DFT results

r2SCAN run on LaSiP3 [P21/c] finished: unit cell volume (Z = 4) = 442.8 Å³
AM05 run on B19 AuTi [Pmma, no. 51] finished: cell volume = 64.56 Å³, number of formula units Z = 2
r2SCAN+U run on orthorhombic VNa₂F₄ [Cmmm, no. 65] finished: unit-cell volume = 195.4 Å³, number of atoms in the cell = 14
r2SCAN+rVV10 run on trigonal SnLaTlCl₆ [P3̄1c, no. 163] finished: cell volume V = 602.6 Å³, number of atoms in the cell = 18
r2SCAN run on FeAl2B2 [Fmmm] finished: unit cell volume (Z = 4) = 213.2 Å³
rMS-RPBEl run on cubic IrGe [P2₁3, no. 198] finished: unit cell volume = 115.4 Å³, number of atoms in the cell = 8, volume per atom = 14.42 Å³
PBE run on Cd6S5Te [P3m1] finished: unit cell volume = 337.1 Å³, number of atoms in the cell = 12
MACE-MPA-0 (machine-learned potential) run on orthorhombic ZrHfCo₄Si₂Ge₂ [Amm2, no. 38] finished: volume of the unit cell = 281.0 Å³, number of formula units Z = 2
r2SCAN+rVV10 run on trigonal Zr₃Sc₂O₄N₂I₄ [P3̄m1, no. 164] finished: cell volume V = 280.1 Å³, number of formula units Z = 1
r2SCAN+rVV10 run on tetragonal YLiTe₂ [I4₁/amd, no. 141] finished: cell volume = 457.6 Å³, number of formula units Z = 4, volume per atom = 28.60 Å³
r2SCAN run on HfCr2Al5 [I4/mmm] finished: conventional cell volume (Z = 2) = 250.9 Å³
PET-MAD-S 1.6 (machine-learned potential) run on CaHfO3 [R-3] finished: volume of the unit cell (hexagonal axes, 30 atoms) = 404.1 Å³
SevenNet-l3i5+D3(BJ) (machine-learned potential) run on monoclinic C₁₂H₈AuN₅O₃ [C2, no. 5] finished: cell volume V (Z = 2) = 621.8 Å³
PBE run on Na3VO4 [Pmn21] finished: unit cell volume (Z = 2) = 245.4 Å³, volume per atom = 15.34 Å³
r2SCAN run on Sr3Zn6Ga3PbGe2 [Fmm2] finished: unit-cell volume = 1264 Å³, number of atoms in the cell = 60
EAM (force field) run on monoclinic PdAgCo₂ [P2/m, no. 10] finished: conventional cell volume (4 atoms) = 54.87 Å³, volume per atom = 13.72 Å³